Simulation summary

Calculations on HgBa4 (I4/m) with DFT (r2SCAN) yield a lowest zone-centre optic mode frequency (negative when imaginary) of 38.32 cm⁻¹.

With DFT (r2SCAN), we obtain for alpha-niobium dioxide (I41/a) (under +1.2% shear between [001] and [110]) a lowest zone-centre optic mode frequency (negative when imaginary) of 72.02 cm⁻¹.

With DFT (PBEsol), we obtain for AlIrTaLi (F-43m) a lowest zone-centre optic mode frequency (negative when imaginary) of 172.3 cm⁻¹, an average high-frequency dielectric constant of 20.92, a direction-averaged n(0) of 4.574 and a birefringence (n_e − n_o) of 0.000.

Calculations on RbHS (Cmcm) (+2% biaxial strain in the (001) plane, other dimensions held) with DFT (PBEsol) yield a lowest zone-centre optic mode frequency (negative when imaginary) of 44.03 cm⁻¹, an average high-frequency dielectric constant of 2.920 and a direction-averaged n(0) of 1.709.

Calculations on Mg3HgZn4Te8 (P3m1) with DFT (PBEsol) yield a lowest zone-centre optic mode frequency (negative when imaginary) of 14.70 cm⁻¹.

With DFT (LDA), we obtain for Sn3Si5 (P-43m) a lowest zone-centre optic mode frequency (negative when imaginary) of 71.59 cm⁻¹.

With PET-OMat-S (machine-learned potential), we obtain for InFeRuV (F-43m) a lowest zone-centre optic mode frequency (negative when imaginary) of 130.2 cm⁻¹.

Calculations on Al4CuPt2 (I4/mmm) with PET-OMat-S (machine-learned potential) yield a lowest zone-centre optic mode frequency (negative when imaginary) of 48.85 cm⁻¹.